Calculated properties

Pu₂BrF₄ (R3̄m, No. 166)
functional: r2SCAN+U
magnetic polarization J: 1.05 T
spin polarization at the Fermi level: 100 %

YScMgCo (P4mm, No. 99)
functional: r²SCAN
magnetic polarization J: 0.14 T
spin polarization at the Fermi level: 84 %

Ce₂Fe₁₇N₃ (R3̄m, No. 166)
functional: r²SCAN
magnetic polarization J: 1.80 T
spin polarization at the Fermi level: -20 %

GdAg₃Cl₆ (C2, No. 5)
functional: r2SCAN+rVV10
magnetic polarization J: 0.33 T

Mn₁₅SnO₂₄ (R3̄, No. 148)
functional: r2SCAN+U
magnetic polarization J: 1.64 T
spin polarization at the Fermi level: 100 %

Fe₂Ni₇ (P3̄1m, No. 162)
functional: r²SCAN
magnetic polarization J: 1.28 T
spin polarization at the Fermi level: -65 %

Np3PN6 (Cmc21)
functional: r²SCAN
magnetic polarization J: 0.70 T

Cr3O5 (C2/c)
functional: r2SCAN+U
magnetic polarization J: 1.18 T
spin polarization at the Fermi level: 100 %

Pu₂CuSi₂ (C2/m, No. 12)
functional: r²SCAN
magnetic polarization J: 1.32 T
spin polarization at the Fermi level: 82 %

Ni₆Cu₅Zn (Immm, No. 71)
functional: r²SCAN
magnetic polarization J: 0.15 T
spin polarization at the Fermi level: -50 %

FePd₂Cu₅ (Pbam, No. 55)
functional: r²SCAN
magnetic polarization J: 0.44 T
spin polarization at the Fermi level: -48 %

CeEuN₂ (R3̄m, No. 166)
functional: r²SCAN
magnetic polarization J: 1.25 T
spin polarization at the Fermi level: 95 %